formula; space group; system; functional; (0/-1) charge transition level above the VBM [eV]; (0/-1) charge transition level below the CBM [eV]
BaMg5Bi4; P-3m1, #164; substitutional chromium impurity at the magnesium site (Cr_Mg), 2d site at (1/3, 2/3, 0.2); HSE06 hybrid DFT; 0.19; 0.40